DFT results

Pd12AlSn3 (P4/mmm) by r2SCAN meta-GGA → mean Bader basin volume (Pd) 16.4 Å³, mean Bader basin volume (Al) 7.5 Å³, mean Bader basin volume (Sn) 15.4 Å³
NdIr3B2 (P6/mmm) by r2SCAN meta-GGA → nearest neighbours (Ir–B) 2.23 Å, nearest neighbours (Nd–Nd) 3.12 Å
Co4Al3Si (Im-3m) by DFT (PBEsol) → formation energy -0.6 eV per atom
boron subarsenide (B6As), As-site Te (Te_As), under the most favorable growth conditions for the defect by r2SCAN with HSE06 band edges (remark: further charges may be stable) → formation energy with Fermi level at valence band top (charge +1) -0.97 eV, formation energy with Fermi level at valence band top (charge 0) 1.83 eV, formation energy with Fermi level at valence band top (charge -1) 5.59 eV
K2SrVB5O12 (P21) by r2SCAN meta-GGA → bulk over shear modulus 2.16, longitudinal sound speed 5.42 km/s, transverse sound speed 2.90 km/s, mean sound speed 3.24 km/s, Debye temperature 410 K, minimum lattice thermal conductivity 1.1 W/(m K)
TiRhCoPb (F-43m) by EV93 (remark: not the ground state) → magnetic moment 0.5 μB per atom
Mg3Cu8In (P3m1) by r2SCAN meta-GGA → unscreened plasma energy of free electrons 5.45 eV, least unscreened plasma energy over polarisations 4.40 eV, lowest plasmon 11.51 eV, plasmonic quality −ε1/ε2 at 633 nm 1.1, sunlight absorbed by an opaque piece 22 %, daylight through a 10 nm film 30 %
BeSiAsP (Cc), neutral vacant Si site (Va_Si), at the Si-rich extreme by r2SCAN meta-GGA (remark: ends as As on Si's site beside a vacancy of As) → change of net moment 0.0 μB
C18H15ClN2O2S (P-1) by r2SCAN+rVV10 → field gradient Vzz (S) -1.55 ×10²¹ V/m², field gradient's asymmetry (S) 0.11, quadrupole coupling size (S) 2.60 MHz, highest NQR line (S) 1.30 MHz, field gradient Vzz (Cl) 35.0 ×10²¹ V/m², field gradient's asymmetry (Cl) 0.12
C14H4S12 (P-1), ε_biax = +1.2% in the (010) plane by N12-SX → calculated smallest direct gap 2.137 eV
Bi3IrO7 (Cmcm) by r2SCAN meta-GGA → volume 14 Å³ per atom
Ca6Ag2In (Immm) by r2SCAN meta-GGA → states at the Fermi level 0.65 per eV per atom
CuZnHgBTe4 (I-4) by MACE-MPA-0 (machine-learned potential) (remark: without LO-TO splitting) → highest zone-center phonon 455 cm⁻¹
MgZn2CdTeSSe2 (Pm) by HSE06 hybrid DFT → calculated band gap 1.8 eV
Sr2ZnGa3Al4 (P-4m2), Ga-site Au (Au_Ga) (4-fold site), sublattice concentration 1/12 by DFT (PBEsol) → density of states within about 0.4 eV of the Fermi level 0.268 states/eV per atom
infinite-layer YNiO2 by DFT (PBEsol) → elastic constant C12 181.8 GPa, elastic constant C13 62.53 GPa, elastic constant C33 283.4 GPa, elastic constant C44 45.92 GPa, Poisson's ratio (Hill average) 0.307, longitudinal speed of sound in a polycrystal 6.601 km/s
AuSbO4 (P2/m) by r2SCAN+rVV10 → volume 13 Å³ per atom
WTe0.5Se1.5 (P6_3/mmc), chemically disordered alloy by r2SCAN+rVV10 → volume 22 Å³ per atom
Mg2Ga9Al (P4/mmm) by r2SCAN meta-GGA → nearest neighbours (Ga–Al) 2.88 Å, nearest neighbours (Ga–Ga) 2.88 Å, nearest neighbours (Mg–Ga) 2.93 Å
AgCuO2 (C2/m), H in an interstitial position (H_i) by r2SCAN with HSE06 band edges → transition level above valence band (+1/0) 0.82 eV, transition level below conduction band (+1/0) 0.07 eV
BiCrCl6 (C2) by r2SCAN+U+rVV10 → largest spin moment within a sphere 2.73 μB
thenardite (disodium sulfate) (Fddd), (010) face, terminated by 2 O over Na, from the bulk band edges by HSE06 hybrid DFT → surface electron affinity 1.3 eV
InGaN2(010) [wurtzite (10-10)] on top of CdO(100) by r2SCAN+rVV10 with HSE06 band edges → valence offset (film less substrate) 0.933 eV, conduction offset (film less substrate) 1.65 eV
KNpO4 (P21/c) by HSE06 hybrid DFT → calculated least direct gap 3.34 eV, calculated band gap with spin-orbit coupling 2.71 eV, calculated least direct gap with spin-orbit coupling 2.71 eV